Calculated properties

Task: estimate the PET-OMat-S (machine-learned potential) result for Ba2AgCd4Al3 (No. 115).
Answer: formation energy -0.20 eV/atom

Q: What does PBEsol+DMFT give for CrAu4 (C2/m)?
A: The largest lasting moment of a d shell in the paramagnet is 4.329 μB and the largest instantaneous moment of a d shell is 4.414 μB.

Task: estimate the r2SCAN+U result for BaSr2MnO5 (No. 140).
Answer: elastic constant (C11) 153 GPa, elastic constant (C12) 44.7 GPa, elastic constant (C13) 61.1 GPa, elastic constant (C33) 170 GPa, elastic constant (C44) 57.4 GPa and elastic constant (C66) 45.2 GPa

Q: What does r2SCAN+rVV10 shifted to the HSE06 gap give for PaSnSe3 (No. 11)?
A: The refractive index at long wavelengths is 2.66, the electronic permittivity is 7.06, the refractive index at 589 nm is 2.80, the birefringence at long wavelengths is 0.182, the birefringence at 589 nm is 0.225 and the onset of direct absorption at 1 per μm is 1.77 eV.

Q: What does r²SCAN give for RhPtZn4Si2 (P-6m2)?
A: The resistivity times mean free path along worst axis is 95.8 ×10⁻¹⁶ Ω m².

Q: What does r²SCAN give for Nb_Zr-N_O in monoclinic ZrO2 (No. 14)?
A: The transition level above valence band (+3/0) is 0.77 eV, the transition level above valence band (0/-1) is 3.66 eV and the transition level above valence band (-1/-2) is 4.06 eV.

Task: estimate the PET-OMAD-S (machine-learned potential) result for AgNiIn2 (No. 156) (at 4 gigapascals).
Answer: volume 17.7 Å³/atom

Task: estimate the r2SCAN+rVV10 result for an In(101)/PtTe2(0001) junction.
Answer: work of separation 0.690 J/m², shortest distance across 3.09 Å and contact potential -0.533 eV